Calculated properties

We ran r2SCAN+U shifted to the HSE06 gap on C-type CrO₉P₃ and found that its b-axis refractive index at 589 nm is 1.65, its refractive index n at 53° from [100] (λ = 589 nm) is 1.66 and its refractive index at 589 nm at 16° to the c axis is 1.68.
We ran r2SCAN+rVV10 shifted to the HSE06 gap on Br₆Na₄Sr [Cmcm, No. 63] and found that its na(589 nm) is 1.77, its b-axis refractive index at 589 nm is 1.76 and its nc(589 nm) is 1.76.
When CsCuGd₂S₃Se [Cmcm, No. 63] is calculated with r2SCAN+rVV10 shifted to the HSE06 gap, the na(589 nm) is 2.64, the b-axis refractive index at 589 nm is 2.52 and the nc(589 nm) is 2.68.
We ran r2SCAN+rVV10 shifted to the HSE06 gap on I₇Nb₃Te [P6₃mc, No. 186] and found that its ordinary-ray index of refraction at a wavelength of 589 nm is 3.52 and its nc(589 nm) is 2.63.
We ran r2SCAN shifted to the HSE06 gap on Na4Cu(P3O9)2·4H2O [P-1] and found that its index of refraction at 52° to the b-axis for a wavelength of 589 nm is 1.49, its index of refraction at 41° to the b-axis for a wavelength of 589 nm is 1.50 and its refractive index at 589 nm at 28° to the c axis is 1.52.
We ran r2SCAN shifted to the HSE06 gap on Ba3MgTiWO9 [P63mc] and found that its ordinary-ray index of refraction at a wavelength of 589 nm is 2.12 and its nc(589 nm) is 2.10.
We ran r2SCAN+U shifted to the HSE06 gap on F₅MnNa₂ [P2₁/c, No. 14] and found that its refractive index n at 5° from [100] (λ = 589 nm) is 1.40, its b-axis refractive index at 589 nm is 1.47 and its 589 nm index of refraction with vibration direction nearly normal to (001) is 1.47.
We ran r2SCAN shifted to the HSE06 gap on Bi₄Cu₃O₁₄V₂ [P1̄, No. 2] and found that its refractive index at 589 nm at 20° to the c axis is 2.16, its index of refraction at 30° to the b-axis for a wavelength of 589 nm is 2.24 and its refractive index n at 18° from [100] (λ = 589 nm) is 2.32.
We ran r2SCAN+rVV10 shifted to the HSE06 gap on BeF₆Sn₂ [C2/c, No. 15] and found that its refractive index n at 51° from [100] (λ = 589 nm) is 1.72, its b-axis refractive index at 589 nm is 1.75 and its refractive index at 589 nm at 11° to the c axis is 1.75.
We ran r2SCAN+rVV10 shifted to the HSE06 gap on DyNa₂Se₄Tm [P2/m, No. 10] and found that its refractive index at 589 nm normal to the ab plane is 2.40, its b-axis refractive index at 589 nm is 2.58 and its na(589 nm) is 2.58.
We ran r2SCAN+rVV10 shifted to the HSE06 gap on BaAs2 [Pc] and found that its n(589 nm) for E ⊥ bc is 3.43, its b-axis refractive index at 589 nm is 4.03 and its nc(589 nm) is 4.10.
We ran r2SCAN+rVV10 shifted to the HSE06 gap on Cu₂MnSiTe₄ [I4̄2m, No. 121] and found that its ordinary-ray index of refraction at a wavelength of 589 nm is 3.63 and its nc(589 nm) is 3.89.
When Ag₂Gd₂S₃Se [Cm, No. 8] is calculated with r2SCAN shifted to the HSE06 gap, the 589 nm index of refraction with vibration direction nearly normal to (001) is 2.84, the b-axis refractive index at 589 nm is 2.91 and the refractive index n at 6° from [100] (λ = 589 nm) is 2.94.
We ran r2SCAN+U shifted to the HSE06 gap on F₅MoZn [P2₁/c, No. 14] and found that its refractive index at 589 nm at 31° to the c axis is 1.58, its refractive index n at 12° from [100] (λ = 589 nm) is 1.59 and its b-axis refractive index at 589 nm is 1.60.
We ran r2SCAN+U shifted to the HSE06 gap on CoCr₃Li₃O₈ [R3̄m, No. 166] and found that its ordinary-ray index of refraction at a wavelength of 589 nm is 2.55 and its nc(589 nm) is 2.15.
When CsPbCl5 [Immm] is calculated with r2SCAN+rVV10 shifted to the HSE06 gap, the na(589 nm) is 2.03, the b-axis refractive index at 589 nm is 2.09 and the nc(589 nm) is 2.08.
We ran r2SCAN+U shifted to the HSE06 gap on BaCaFe₄O₇ [Cc, No. 9] and found that its refractive index n at 9° from [100] (λ = 589 nm) is 2.22, its b-axis refractive index at 589 nm is 2.34 and its 589 nm index of refraction with vibration direction nearly normal to (001) is 2.42.
We ran r2SCAN+rVV10 shifted to the HSE06 gap on BiCa₂Cl₈Tl [P2/m, No. 10] and found that its 589 nm index of refraction with vibration direction nearly normal to (001) is 1.92, its refractive index n at 6° from [100] (λ = 589 nm) is 1.93 and its b-axis refractive index at 589 nm is 1.94.
When RbTlCO3 [C2/m] is calculated with r2SCAN shifted to the HSE06 gap, the refractive index at 589 nm at 65° to the c axis is 1.72, the b-axis refractive index at 589 nm is 1.82 and the refractive index n at 25° from [100] (λ = 589 nm) is 1.87.
We ran r2SCAN+U shifted to the HSE06 gap on MnO₆TiV₂ [P1, No. 1] and found that its refractive index at 589 nm at 52° to the c axis is 2.44, its refractive index n at 10° from [100] (λ = 589 nm) is 2.54 and its refractive index at 589 nm at 44° to the c axis is 2.73.
We ran r2SCAN+rVV10 shifted to the HSE06 gap on BrCl₂Rb [R3̄m, No. 166] and found that its ordinary-ray index of refraction at a wavelength of 589 nm is 1.64 and its nc(589 nm) is 2.59.
When AsCd₂FO₄ [C2/c, No. 15] is calculated with r2SCAN shifted to the HSE06 gap, the refractive index n at 9° from [100] (λ = 589 nm) is 1.77, the b-axis refractive index at 589 nm is 1.78 and the 589 nm index of refraction with vibration direction nearly normal to (001) is 1.79.
When CsO₃TiTl [Cmcm, No. 63] is calculated with r2SCAN shifted to the HSE06 gap, the na(589 nm) is 2.07, the b-axis refractive index at 589 nm is 2.07 and the nc(589 nm) is 2.04.
When NbMo2O6 [P42nm] is calculated with r2SCAN+U shifted to the HSE06 gap, the ordinary-ray index of refraction at a wavelength of 589 nm is 1.46 and the nc(589 nm) is 2.49.
We ran r2SCAN shifted to the HSE06 gap on Ca3CdON2 [P4/mmm] and found that its ordinary-ray index of refraction at a wavelength of 589 nm is 2.43 and its nc(589 nm) is 3.17.
We ran r2SCAN+rVV10 shifted to the HSE06 gap on As₄BrO₆Tl [P6/mmm, No. 191] and found that its ordinary-ray index of refraction at a wavelength of 589 nm is 2.13 and its nc(589 nm) is 1.99.
We ran r2SCAN shifted to the HSE06 gap on Ga₂H₈LiRb [R3̄, No. 148] and found that its ordinary-ray index of refraction at a wavelength of 589 nm is 1.71 and its nc(589 nm) is 1.70.
When CsTi2Cl7 [P21/m] is calculated with r2SCAN+U+rVV10 shifted to the HSE06 gap, the refractive index n at 30° from [100] (λ = 589 nm) is 1.82, the refractive index at 589 nm at 31° to the c axis is 1.94 and the b-axis refractive index at 589 nm is 1.96.
We ran r2SCAN+rVV10 shifted to the HSE06 gap on C10H6O4 [Fdd2] and found that its na(589 nm) is 2.21, its b-axis refractive index at 589 nm is 1.96 and its nc(589 nm) is 1.67.
We ran r2SCAN shifted to the HSE06 gap on AsPRu [P2/m, No. 10] and found that its b-axis refractive index at 589 nm is 4.60, its refractive index n at 20° from [100] (λ = 589 nm) is 5.10 and its refractive index at 589 nm at 18° to the c axis is 5.44.
When Ca₂K₃NpO₆ [C2/m, No. 12] is calculated with r2SCAN shifted to the HSE06 gap, the 589 nm index of refraction with vibration direction nearly normal to (001) is 1.78, the refractive index n at 7° from [100] (λ = 589 nm) is 1.83 and the b-axis refractive index at 589 nm is 1.84.
When γ-GeTe (at 4 GPa) is calculated with rev-vdW-DF2 (remark: doubtful), the refractive index at a wavelength of 589 nm is 2.733 and the extinction coefficient at 589 nm is 6.686. In experiments on GeTe (R3m) at ambient pressure, the refractive index is 6 (polycrystal, 298 K, zero-frequency limit, electronic part only).